* AgIn5Se8 (C2): r²SCAN + SOC valence split off energy 0.19 eV, valence spin splitting 0.00 meV, valence spin splitting coefficient α 0.10 eV Å, conduction spin splitting 0.00 meV, conduction spin splitting coefficient α 0.10 eV Å
* Zn2Ge2As3P (C2, monoclinic): r²SCAN + SOC valence split off energy 0.25 eV, valence spin splitting 3 meV, valence spin splitting coefficient α 0.32 eV Å, conduction spin splitting 1 meV, conduction spin splitting coefficient α 0.24 eV Å
* KSr4Sb3O12 (Im-3m): r²SCAN + SOC valence split off energy 0.019 eV, valence spin splitting 0.00 meV, valence spin splitting coefficient α 0.00 eV Å, conduction spin splitting 0.00 meV, conduction spin splitting coefficient α 0.00 eV Å
* BaSr2CaS4 (P2/m, monoclinic): r²SCAN + SOC valence split off energy 0.13 eV, valence spin splitting 0.00 meV, valence spin splitting coefficient α 0.00 eV Å, conduction spin splitting 0.00 meV, conduction spin splitting coefficient α 0.00 eV Å
* cubic perovskite LaAlO3: r²SCAN + SOC valence split off energy 0.019 eV, valence spin splitting 0.00 meV, valence spin splitting coefficient α 0.00 eV Å, conduction spin splitting 0.00 meV, conduction spin splitting coefficient α 0.00 eV Å
* ZnBe3Te4 (P-43m, cubic): r²SCAN + SOC valence split off energy 0.90 eV, valence spin splitting 0.00 meV, conduction spin splitting 0.00 meV
* LiCl (P63mc): r²SCAN + SOC valence split off energy 0.13 eV, valence spin splitting 0.00 meV, conduction spin splitting 0.00 meV
* 15R-ZnS: r²SCAN + SOC valence split off energy 0.055 eV, valence spin splitting 0.00 meV, conduction spin splitting 0.00 meV
* Cs5SbO4F2 (Amm2): r²SCAN + SOC valence split off energy 0.060 eV, valence spin splitting 1 meV, valence spin splitting coefficient α 0.06 eV Å, conduction spin splitting 0.00 meV
* Sr2GaVO6 (Fm-3m): r²SCAN + SOC valence split off energy 0.019 eV, valence spin splitting 0.00 meV, valence spin splitting coefficient α 0.00 eV Å, conduction spin splitting 0.00 meV, conduction spin splitting coefficient α 0.00 eV Å
* Ca3BiBr3 (Pm-3m, cubic): r²SCAN + SOC valence split off energy 1.67 eV, valence spin splitting 0.00 meV, valence spin splitting coefficient α 0.00 eV Å, conduction spin splitting 0.00 meV, conduction spin splitting coefficient α 0.00 eV Å
* Li3GaN2 (Ia-3): r²SCAN + SOC valence split off energy 0.010 eV, valence spin splitting 0.00 meV, valence spin splitting coefficient α 0.00 eV Å, conduction spin splitting 0.00 meV, conduction spin splitting coefficient α 0.00 eV Å
* LiAl5S8 (F-43m, cubic): r²SCAN + SOC valence split off energy 0.084 eV, valence spin splitting 0.00 meV, conduction spin splitting 0.00 meV
* LiCuI2 (I-42d, tetragonal): r²SCAN + SOC valence split off energy 0.32 eV, valence spin splitting 0.00 meV, valence spin splitting coefficient α 0.06 eV Å, conduction spin splitting 0.00 meV
* Ca3MgSe4 (P4/mmm, tetragonal): r²SCAN + SOC valence split off energy 0.40 eV, valence spin splitting 0.00 meV, valence spin splitting coefficient α 0.00 eV Å, conduction spin splitting 0.00 meV, conduction spin splitting coefficient α 0.00 eV Å